First-principles data

Task: estimate the r2SCAN result for SrPt<sub>2</sub>In<sub>3</sub> (space group P6/mmm).
Answer: net moment per formula unit 0.00 μB

Task: estimate the r2SCAN result for Li<sub>2</sub>ThAs<sub>2</sub> (space group P-3m1).
Answer: net moment per formula unit 0.00 μB